crystal, space group, case, functional, result
gallium aluminum phosphide (GaAl2P3), No. 156, -0.8% [0001] uniaxial strain, PBEsol, "strain energy per atom 0.641 meV per atom; σ (uniaxial, tension positive) -1.205 GPa"
La4BBr5, C2/m, -, r2SCAN+rVV10, mean net atomic charge of La from Bader analysis 1.51 e; mean net atomic charge of B from Bader analysis -2.19 e; mean net atomic charge of Br from Bader analysis -0.77 e
magnesium molybdenum oxide (Mg3MoO6), No. 148, free carriers (electrons), HSE06 with spin–orbit coupling, Seebeck coefficient α for a doping density of 1e+18/cm³ at 300 K -740 μV K⁻¹; Seebeck coefficient α for a doping density of 1e+19/cm³ at 300 K -542 μV K⁻¹; Seebeck coefficient α for a doping density of 1e+20/cm³ at 300 K -345 μV K⁻¹; Seebeck coefficient α for a doping density of 1e+21/cm³ at 300 K -161 μV K⁻¹
barium indium chromium fluoride (BaIn2CrF8), No. 2, -, r2SCAN+U, hole effective mass at 12° from [110] 8.3 m₀; hole effective mass at 11° from [1−10] 16 m₀
Pa2SbN2, I4/mmm, -, r²SCAN, DOS at EF with SOC 0.22 per eV per atom
Ga2Sn, I4/mmm, -, r²SCAN, DOS at EF 0.39 per eV per atom
Ho-Co-Bi compound Ho5Co2Bi, No. 140, -, r²SCAN, mean atomic volume 24.3 Å3/atom
titanium nickel phosphide (TiNiP), No. 62, -, r²SCAN, absorption cross section per unit volume of a small sphere in water from 400 to 700 nm 13 μm²/μm³; absorption cross section per unit volume of a small sphere in water from 700 to 1350 nm 4.5 μm²/μm³
RuH2Cl6, No. 15, -, r2SCAN+rVV10, effective density of states in the valence band at 300 K 2.8e+20 per cm³; ΔE to next VB (same spin) 0.01 eV; magnitude of the VBM offset between spin channels 0.39 eV
Y-Ag-Au compound Y6AgAu5, No. 65, -, r²SCAN, ρλ figure of merit along the worst transport axis 15.0 ×10⁻¹⁶ Ω m²
zirconium telluride (Zr2Te), No. 12, "(20-1)-oriented surface, top layer Te, then Zr and Zr", r2SCAN+rVV10, out-of-plane displacement of outer tellurium atoms (positive away from the slab centre) 0.24 Å
sillenite Bi12AlO20, -, -, r²SCAN, principal EFG component Vzz at the Bi site -63.7 ×10²¹ V/m²; asymmetry parameter η of the Bi EFG tensor 0.14; magnitude of the Bi quadrupole coupling constant 650 MHz; max. NQR freq. (Bi) 108 MHz; principal EFG component Vzz at the Al site 0.00 ×10²¹ V/m²